According to PBEsol, an interstitial N atom in monoclinic Ni5B2 (#15) has a binding energy of one added N atom of -1.09 eV, a volume that one added N atom takes up of 6.3 Å³ and a change of the cell's net moment with one N atom added of 0.00 μB.